Simulation summary

* LiCrMo2O8 (P-1): r2SCAN+U and HSE06 ε_∞ 3.77, ionic dielectric constant 5.26, RI 1.94, refractive index anisotropy (Δn) 0.062, electronic zero-frequency reflectivity R(0) 0.102, electronic polarizability 17.9 Å³ per formula unit